Computed values

| crystal | symmetry | functional | net moment [μB/formula unit] |
|---|---|---|---|
| Cs<sub>2</sub>ZnO<sub>2</sub> | Ibam, no. 72 | r2SCAN meta-GGA | 0.00 |
| Sr<sub>4</sub>BiTe<sub>3</sub> | Pm-3m, no. 221 | r2SCAN+rVV10 | 0.14 |
| BaLuScO<sub>4</sub> | C2/m, no. 12 | DFT (PBEsol) | 0.00 |
| TeO3 | P41 | DFT (PBE) | 0.00 |